Task: estimate the r²SCAN+SOC result for orthorhombic Ag3Sr (#59).
Answer: cell volume V 194.6 Å³, number of atoms in the cell 8 and volume per atom 24.32 Å³

Task: estimate the r²SCAN+U result for orthorhombic VMgLiO4 (#74).
Answer: volume of the conventional unit cell 279.4 Å³, number of atoms in the cell 28 and volume per atom 9.980 Å³

Q: What does r²SCAN+rVV10 give for HgIn2Te4 (P-42c)?
A: The unit-cell volume is 492.7 Å³ and the number of formula units Z is 2.

Q: What does r2SCAN give for orthorhombic LiNaKP7 (#61)?
A: The cell volume (80 atoms) is 2131 Å³.

Task: estimate the r²SCAN+U result for monoclinic Mn2NaO4 (#12).
Answer: volume of the conventional unit cell 150.6 Å³ and number of formula units Z 2

Task: estimate the r²SCAN+U result for rhombohedral FeCsF6 (#148).
Answer: unit-cell volume (hexagonal axes) 399.6 Å³ and number of formula units Z 3

Q: What does r2SCAN give for tetragonal zirconium dioxide (#125)?
A: The conventional cell volume is 134.2 Å³ and the number of atoms in the cell is 12.

Q: What does r2SCAN give for orthorhombic lithium hydrogen sulfide (#54)?
A: The unit-cell volume is 373.6 Å³ and the number of formula units Z is 8.

Task: estimate the r2SCAN result for orthorhombic InAg5La12 (#71).
Answer: volume of the unit cell 1155 Å³ and number of atoms in the cell 36

Task: estimate the SevenNet-l3i5 (machine-learned potential) result for monoclinic Zr3Cd2O8 (#12).
Answer: volume of the unit cell (26 atoms) 383.6 Å³

Task: estimate the PBEsol result for PdIr3Si4 (Pm).
Answer: unit cell volume 113.7 Å³ and number of atoms in the cell 8

Q: What does r²SCAN+rVV10 give for hexagonal HgAs2O3 (#191)?
A: The unit cell volume (12 atoms) is 259.2 Å³.

Q: What does SCAN+rVV10 give for orthorhombic MgLi2I4 (#65)?
A: The volume of the unit cell is 418.9 Å³ and the number of atoms in the cell is 14.

Q: What does PET-OMat-S (machine-learned potential) give for tetragonal TiHfSi (#139)?
A: The cell volume (12 atoms) is 206.6 Å³ and the volume per atom is 17.22 Å³.

Q: What does r2SCAN give for monoclinic Cu2YS3 (#12)?
A: The cell volume (24 atoms) is 456.7 Å³.

Q: What does r²SCAN+D3 give for orthorhombic Ca(OH)2·H2O (#26)?
A: The unit cell volume is 130.4 Å³ and the number of formula units Z is 2.

Q: What does PBEsol give for orthorhombic Mg5S3Se2 (#71)?
A: The unit cell volume (20 atoms) is 370.4 Å³ and the volume per atom is 18.52 Å³.

Q: What does r²SCAN+rVV10 give for tetragonal Hg4SeSTe2 (#123)?
A: The unit cell volume is 199.5 Å³ and the number of formula units Z is 1.

Task: estimate the GFN1-xTB (tight binding) result for Ga5P4Sb (I-4m2).
Answer: unit cell volume (20 atoms) 473.6 Å³

Task: estimate the r2SCAN result for orthorhombic Cd2Zn2S2SeTe (#38).
Answer: volume of the conventional unit cell 406.1 Å³ and number of atoms in the cell 16

Task: estimate the r2SCAN result for Sr2FeO4 (I4/mmm).
Answer: conventional cell volume 182.6 Å³, number of atoms in the cell 14 and volume per atom 13.04 Å³

Task: estimate the vdW-DF3-opt2 result for Hg3AsS4Cl (P63mc).
Answer: unit cell volume 436.0 Å³ and number of atoms in the cell 18

Task: estimate the LDA result for monoclinic Cd4Mg2TeSSe4 (#12).
Answer: unit-cell volume (Z = 2) 524.2 Å³ and volume per atom 21.84 Å³

Task: estimate the LDA result for tetragonal AgCuB2S4 (#82).
Answer: conventional cell volume 231.5 Å³, number of atoms in the cell 16 and volume per atom 14.47 Å³